Computed values

1. Rb2Cu2PuS4 (#12): r²SCAN mean Bader basin volume (Rb) 27.1 Å³, mean Bader basin volume (Cu) 13.2 Å³, mean Bader basin volume (Pu) 18.8 Å³, mean Bader basin volume (S) 28.2 Å³
2. Mg2NiRuAs2 (Ibam): r²SCAN mean Bader basin volume (Mg) 6.2 Å³, mean Bader basin volume (Ni) 13.5 Å³, mean Bader basin volume (Ru) 18.8 Å³, mean Bader basin volume (As) 26.4 Å³
3. Ba2Bi2O5 (P4/mmm): r²SCAN mean Bader basin volume (Ba) 24.5 Å³, mean Bader basin volume (Bi) 18.5 Å³, mean Bader basin volume (O) 15.3 Å³
4. CaMg3 (#63): r²SCAN mean Bader basin volume (Ca) 17.0 Å³, mean Bader basin volume (Mg) 30.1 Å³
5. CsGdCr2O8 (#164): r²SCAN mean Bader basin volume (Cs) 36.1 Å³, mean Bader basin volume (Gd) 15.1 Å³, mean Bader basin volume (Cr) 7.4 Å³, mean Bader basin volume (O) 18.9 Å³
6. RbAlCrF6 (#74): r²SCAN+U mean Bader basin volume (Rb) 27.7 Å³, mean Bader basin volume (Al) 3.0 Å³, mean Bader basin volume (Cr) 10.4 Å³, mean Bader basin volume (F) 14.4 Å³
7. AcScWO6 (#163): r²SCAN mean Bader basin volume (Sc) 8.3 Å³, mean Bader basin volume (Ac) 22.7 Å³, mean Bader basin volume (W) 8.6 Å³, mean Bader basin volume (O) 15.2 Å³
8. Ca2AuZn4Si3 (#115): r²SCAN mean Bader basin volume (Ca) 13.8 Å³, mean Bader basin volume (Au) 24.3 Å³, mean Bader basin volume (Zn) 15.7 Å³, mean Bader basin volume (Si) 22.0 Å³
9. Ru2AuGa3 (#123): r²SCAN mean Bader basin volume (Ru) 16.5 Å³, mean Bader basin volume (Au) 19.6 Å³, mean Bader basin volume (Ga) 11.3 Å³
10. TiFe4Sn (F-43m): r²SCAN mean Bader basin volume (Ti) 10.9 Å³, mean Bader basin volume (Fe) 13.2 Å³, mean Bader basin volume (Sn) 19.4 Å³
11. NdRh3B (Pm-3m): r²SCAN mean Bader basin volume (Nd) 16.6 Å³, mean Bader basin volume (Rh) 17.4 Å³, mean Bader basin volume (B) 6.9 Å³
12. Ba2CrN3 (Cmcm): r²SCAN mean Bader basin volume (Ba) 25.9 Å³, mean Bader basin volume (Cr) 8.3 Å³, mean Bader basin volume (N) 17.1 Å³
13. Fe6CoPt12 (#148): r²SCAN mean Bader basin volume (Fe) 9.9 Å³, mean Bader basin volume (Co) 10.2 Å³, mean Bader basin volume (Pt) 16.9 Å³
14. NaCl-type GdS: r²SCAN mean Bader basin volume (Gd) 17.5 Å³, mean Bader basin volume (S) 26.1 Å³
15. CaIr2Al9 (#141): r²SCAN mean Bader basin volume (Ca) 14.3 Å³, mean Bader basin volume (Ir) 40.5 Å³, mean Bader basin volume (Al) 11.5 Å³
16. BaMnPdAs2 (#119): r²SCAN mean Bader basin volume (Ba) 26.9 Å³, mean Bader basin volume (Mn) 13.4 Å³, mean Bader basin volume (Pd) 20.4 Å³, mean Bader basin volume (As) 26.2 Å³
17. BiFe6O2(PO4)6 (Pm): r²SCAN+U mean Bader basin volume (Bi) 18.0 Å³, mean Bader basin volume (Fe) 8.0 Å³, mean Bader basin volume (P) 2.8 Å³, mean Bader basin volume (O) 15.1 Å³
18. vacancy-ordered double perovskite Rb2PtI6: r²SCAN+rVV10 mean Bader basin volume (Rb) 29.9 Å³, mean Bader basin volume (Pt) 18.4 Å³, mean Bader basin volume (I) 45.1 Å³
19. Ca3MnSc3Se8 (#166): r²SCAN mean Bader basin volume (Ca) 13.6 Å³, mean Bader basin volume (Mn) 12.7 Å³, mean Bader basin volume (Sc) 11.2 Å³, mean Bader basin volume (Se) 34.0 Å³
20. La2MgIr4Si3 (#115): r²SCAN mean Bader basin volume (La) 19.7 Å³, mean Bader basin volume (Mg) 5.4 Å³, mean Bader basin volume (Ir) 24.4 Å³, mean Bader basin volume (Si) 12.7 Å³
21. ScCoBi (#216): r²SCAN mean Bader basin volume (Sc) 12.0 Å³, mean Bader basin volume (Co) 17.9 Å³, mean Bader basin volume (Bi) 31.1 Å³
22. C14H8I2 (#15): r²SCAN+rVV10 mean Bader basin volume (C) 10.4 Å³, mean Bader basin volume (H) 6.7 Å³, mean Bader basin volume (I) 43.0 Å³
23. Ba3CrTa2O9 (C2/m): r²SCAN+U mean Bader basin volume (Ba) 21.7 Å³, mean Bader basin volume (Cr) 9.8 Å³, mean Bader basin volume (Ta) 9.0 Å³, mean Bader basin volume (O) 13.0 Å³
24. Ba2RhPt4Sb3 (#115): r²SCAN mean Bader basin volume (Ba) 24.6 Å³, mean Bader basin volume (Rh) 19.7 Å³, mean Bader basin volume (Pt) 24.4 Å³, mean Bader basin volume (Sb) 22.2 Å³